Simulation summary

formula	symmetry	theory	remark	result
rock-salt HfN	Fm-3m	PBE	-	unit-cell volume (8 atoms) 94.06 Å³
Pd3CuAl	Cmcm	r²SCAN	-	unit-cell volume 276.6 Å³; number of formula units Z 4; volume per atom 13.83 Å³
TiMg₈Si₃S₁₆	Pm	r²SCAN	-	unit-cell volume 564.6 Å³; number of formula units Z 1
Al₂SeO₆	Pnnm	r²SCAN	-	unit-cell volume 169.4 Å³; number of atoms in the cell 18
BaHOBr	Pnma	PBEsol	-	unit-cell volume (Z = 4) 336.5 Å³; volume per atom 21.03 Å³
CsLi2F3	Immm	HSE06	-	unit-cell volume (12 atoms) 164.0 Å³
Nb₆TaTi	Amm2	r²SCAN	-	unit-cell volume (Z = 2) 286.6 Å³; volume per atom 17.91 Å³
GaInSe₂	Cm	r2SCAN+rVV10	doubtful: it relaxed to a cell whose proportions differ from the given one's by over 8%	unit-cell volume 615.3 Å³; number of formula units Z 6; volume per atom 25.64 Å³